Simulation summary

| Formula | Space group | Functional | Result |
|---|---|---|---|
| Ba2 Ge1 In1 Pt6 | C2/m, monoclinic | r²SCAN | ΔE_hull 44 meV/atom; atomization energy per atom 5.17 eV per atom; D(E_F) 0.33 per eV per atom; unenhanced Sommerfeld coefficient γ 7.7 mJ/(mol K²); mass per unit volume 11.8 g/cm^3; DFT+SOC formation energy -0.682 eV per atom |
| Ca1 Cr1 F6 | R-3, rhombohedral | r²SCAN+U | constant-volume heat capacity at 50 K 36.8 J/(mol K); constant-volume heat capacity at 100 K 80.8 J/(mol K); constant-volume heat capacity at 200 K 137.6 J/(mol K); constant-volume heat capacity at 298 K 164.0 J/(mol K); constant-volume heat capacity at 600 K 188.8 J/(mol K); constant-volume heat capacity at 1000 K 195.2 J/(mol K) |
| Hg1 S2 Zn1 | Cm, monoclinic | r²SCAN | constant-volume heat capacity at 50 K 34.4 J/(mol K); constant-volume heat capacity at 100 K 59.2 J/(mol K); constant-volume heat capacity at 200 K 84.4 J/(mol K); constant-volume heat capacity at 298 K 92.0 J/(mol K); constant-volume heat capacity at 600 K 97.6 J/(mol K); constant-volume heat capacity at 1000 K 99.2 J/(mol K) |
| C1 Ga1 Ta1 Ti1 | P-3m1, trigonal | PBEsol+DMFT | Sommerfeld coefficient γ 3.104 mJ/(mol K²) |
| Co2 Cu2 La1 Ni1 | Cccm, orthorhombic | PBEsol+DMFT | Sommerfeld coefficient γ 63.72 mJ/(mol K²) |
| Al3 Pd3 Pt1 Si1 | R3, rhombohedral | r²SCAN | ΔE_hull 18 meV/atom; atomization energy per atom 5.05 eV per atom; D(E_F) 0.22 per eV per atom; unenhanced Sommerfeld coefficient γ 4.08 mJ/(mol K²); mass per unit volume 9.07 g/cm^3; DFT+SOC formation energy -0.858 eV per atom |
| B6 Sc1 Ti2 | P6/mmm, hexagonal | r²SCAN | ΔE_hull 13 meV/atom; atomization energy per atom 6.65 eV per atom; D(E_F) 0.20 per eV per atom; unenhanced Sommerfeld coefficient γ 4.14 mJ/(mol K²); mass per unit volume 4.22 g/cm^3 |
| Al4 Au1 La2 Pt3 | P-4m2, tetragonal | r²SCAN | ΔE_hull 15 meV/atom; atomization energy per atom 5.37 eV per atom; D(E_F) 0.67 per eV per atom; unenhanced Sommerfeld coefficient γ 15.8 mJ/(mol K²); mass per unit volume 9.76 g/cm^3; DFT+SOC formation energy -1.098 eV per atom |
| Ca2 Mg6 Sn3 | P-62m, hexagonal | r²SCAN | ΔE_hull 108 meV/atom; atomization energy per atom 2.52 eV per atom; D(E_F) 0.27 per eV per atom; unenhanced Sommerfeld coefficient γ 7.2 mJ/(mol K²); mass per unit volume 3.26 g/cm^3; DFT+SOC formation energy -0.318 eV per atom |
| As1 Hf2 Rh5 | Pbam, orthorhombic | r²SCAN | ΔE_hull 0.0 meV/atom; atomization energy per atom 6.26 eV per atom; D(E_F) 0.07 per eV per atom; unenhanced Sommerfeld coefficient γ 1.28 mJ/(mol K²); mass per unit volume 12.97 g/cm^3; DFT+SOC formation energy -0.911 eV per atom |
| Ga1 Np1 U1 | P-1, triclinic | r²SCAN | ΔE_hull 89 meV/atom; atomization energy per atom 4.45 eV per atom; D(E_F) 1.21 per eV per atom; unenhanced Sommerfeld coefficient γ 8.52 mJ/(mol K²); mass per unit volume 15.19 g/cm^3; DFT+SOC formation energy -0.208 eV per atom |
| Eu2H3Cl | P-3m1 | r²SCAN | constant-volume heat capacity at 50 K 37.8 J/(mol K); constant-volume heat capacity at 100 K 61.2 J/(mol K); constant-volume heat capacity at 200 K 79.8 J/(mol K); constant-volume heat capacity at 298 K 96.0 J/(mol K); constant-volume heat capacity at 600 K 127.2 J/(mol K); constant-volume heat capacity at 1000 K 140.4 J/(mol K) |